First-principles data

We ran MACE-MPA-0 (machine-learned potential) on Mo2RhPt [Cmmm] and found that its unit cell volume (8 atoms) is 120.9 Å³.

We ran r²SCAN on Lu<sub>3</sub>GdO<sub>6</sub> [Ia-3] and found that its unit cell volume is 1147 Å³ and its number of formula units Z is 8.

We ran r2SCAN+rVV10 on Y<sub>5</sub>Si<sub>2</sub>Sb<sub>2</sub> [Cmce] and found that its unit cell volume is 928.8 Å³ and its number of atoms in the cell is 36.

When GeSiO<sub>4</sub> [I-4] is calculated with GGA-PBE, the unit cell volume is 191.2 Å³, the number of formula units Z is 2 and the volume per atom is 15.94 Å³.

We ran GGA-PBEsol on TaBiBa<sub>2</sub>O<sub>6</sub> [R-3] and found that its unit cell volume (hexagonal axes, Z = 3) is 470.1 Å³.

We ran r²SCAN on ω-molybdenum and found that its unit cell volume is 47.84 Å³, its number of atoms in the cell is 3 and its volume per atom is 15.95 Å³.

When Hg2InAlCl4 [Cm] is calculated with r²SCAN, the unit cell volume is 506.6 Å³ and the number of formula units Z is 2.

We ran r²SCAN on Pm15LuSe8O48 [P1] and found that its unit cell volume is 931.0 Å³ and its number of formula units Z is 1.

We ran r²SCAN on GaCuTi<sub>6</sub> [I4/mmm] and found that its unit cell volume is 514.2 Å³ and its number of formula units Z is 4.

When Mg<sub>2</sub>PBr [P-6m2] is calculated with SevenNet-0 (machine-learned potential), the unit cell volume (4 atoms) is 98.87 Å³.

When CuMoSi<sub>2</sub> [C2/c] is calculated with r²SCAN, the unit cell volume (128 atoms) is 1663 Å³.

When PtNa<sub>2</sub>S<sub>3</sub> [C2/m] is calculated with GGA-PBE, the unit cell volume (Z = 4) is 473.5 Å³ and the volume per atom is 19.73 Å³.

When Ba2Cu(OH)6 (barium hexahydroxocuprate(II)) [P21/c] is calculated with r²SCAN, the unit cell volume is 324.9 Å³ and the number of atoms in the cell is 30.

We ran SevenNet-l3i5 (machine-learned potential) on SnLa<sub>2</sub>SrO<sub>6</sub> [R-3] and found that its unit cell volume (hexagonal axes, Z = 3) is 487.1 Å³.

We ran PET-OMat-S (machine-learned potential) on Sc<sub>2</sub>CH<sub>2</sub> [P-3m1] and found that its unit cell volume is 54.12 Å³, its number of atoms in the cell is 5 and its volume per atom is 10.82 Å³.

When LaMgTiN3 [Cc] is calculated with r²SCAN, the unit cell volume (24 atoms) is 309.1 Å³.

When Al5Sb3Te3 [Pmm2] is calculated with r2SCAN+rVV10, the unit cell volume (Z = 1) is 336.5 Å³.

We ran r²SCAN on ZrHf<sub>2</sub>GeO<sub>8</sub> [I-42m] and found that its unit cell volume (24 atoms) is 259.9 Å³.

We ran LDA on Fe3SnSe2 [P63/mmc] and found that its unit cell volume is 208.7 Å³ and its number of formula units Z is 2.

When Ga2NP [R3m] is calculated with SevenNet-l3i5 (machine-learned potential), the unit cell volume (hexagonal axes, Z = 3) is 195.3 Å³.

We ran CHGNet 0.3.0 (machine-learned potential) on hexagonal close-packed technetium and found that its unit cell volume is 29.11 Å³ and its number of atoms in the cell is 2.

We ran SevenNet-0 (machine-learned potential) on lutetium tantalate (LuTaO<sub>4</sub>) [P2/c] and found that its unit cell volume is 151.5 Å³, its number of atoms in the cell is 12 and its volume per atom is 12.63 Å³.

When Zr<sub>2</sub>BiNaO<sub>6</sub> [Pmm2] is calculated with SevenNet-l3i5 (machine-learned potential), the unit cell volume is 148.0 Å³ and the number of atoms in the cell is 10.

When PuAcCs<sub>2</sub>O<sub>6</sub> [Fm-3m] is calculated with r2SCAN+U, the unit cell volume (Z = 4) is 743.6 Å³.

We ran r²SCAN on Pt<sub>2</sub>IrMg [P4/mmm] and found that its unit cell volume is 59.64 Å³ and its number of formula units Z is 1.

When Co<sub>3</sub>Mn<sub>3</sub>AsSb<sub>2</sub> [P-62m] is calculated with MACE-MPA-0 (machine-learned potential), the unit cell volume is 132.5 Å³, the number of formula units Z is 1 and the volume per atom is 14.72 Å³.

When PdMg [P4/mmm] is calculated with revTPSS, the unit cell volume is 31.20 Å³ and the number of atoms in the cell is 2.

We ran r2SCAN+rVV10 on Si<sub>5</sub>B<sub>24</sub> [P1] and found that its unit cell volume (29 atoms) is 283.0 Å³.

When VZn6 [R-3] is calculated with r2SCAN+rVV10, the unit cell volume (hexagonal axes) is 298.0 Å³ and the number of formula units Z is 3.

When Sn<sub>3</sub>Mn<sub>3</sub>GeO<sub>8</sub> [P1] is calculated with PBE+U, the unit cell volume is 576.6 Å³ and the number of formula units Z is 2.

When ReK<sub>2</sub>Cl<sub>2</sub>F<sub>4</sub> [Pnma] is calculated with r²SCAN, the unit cell volume (Z = 4) is 778.7 Å³.

We ran r²SCAN on Heusler Ni2MnSb [Fm-3m] and found that its unit cell volume (Z = 4) is 219.2 Å³.